DFT results

IrSi [P213] | LDA | unit cell volume: 105.0 Å³ | number of atoms in the cell: 8
In5GaSb6 [P-4m2] | r2SCAN | unit cell volume: 410.7 Å³ | number of atoms in the cell: 12
La2SnO [P4/nmm] | r²SCAN+rVV10 | unit cell volume (8 atoms): 210.6 Å³ | volume per atom: 26.33 Å³
Ge6O [P-31m] | LDA | unit cell volume (7 atoms): 117.2 Å³
TiWGe2Si2 [C2] | MACE-MPA-0 (machine-learned potential) | unit cell volume: 175.1 Å³ | number of atoms in the cell: 12 | volume per atom: 14.59 Å³
Sb2TeSe [R-3m] | SevenNet-0 (machine-learned potential) (remark: doubtful: it relaxed to a cell whose proportions differ from the given one's by over 8%) | unit cell volume (hexagonal axes): 349.3 Å³ | number of formula units Z: 3
Sc3IrC4 [Immm] | r2SCAN | unit cell volume: 186.2 Å³ | number of atoms in the cell: 16 | volume per atom: 11.64 Å³
YSc2S3 [P-3m1] | HSE06 | unit cell volume: 111.3 Å³ | number of formula units Z: 1
YZr2Rh3 [P4/mmm] | PET-OMAD-S (machine-learned potential) | unit cell volume (6 atoms): 108.1 Å³ | volume per atom: 18.02 Å³
Cu2SnO2 [C2/c] | HISS | unit cell volume: 282.9 Å³ | number of atoms in the cell: 20
SrCa2Al6 [P6/mmm] | r2SCAN | unit cell volume (9 atoms): 217.8 Å³ | volume per atom: 24.20 Å³
Cd2Mg3S3Se2 [Imm2] | PBEsol | unit cell volume: 494.9 Å³ | number of formula units Z: 2 | volume per atom: 24.74 Å³
Pb2BiNbO6 [Amm2] | SevenNet-0 (machine-learned potential) | unit cell volume (20 atoms): 358.2 Å³ | volume per atom: 17.91 Å³
MgMoSe4 [P2/c] | AM05 | unit cell volume: 278.0 Å³ | number of atoms in the cell: 12
Li4NbO4 [I4/m] | PBEsol | unit cell volume (Z = 2): 189.2 Å³ | volume per atom: 10.51 Å³
Pt3Ni3Cd2 [Pmmm] | PBEsol | unit cell volume: 113.5 Å³ | number of atoms in the cell: 8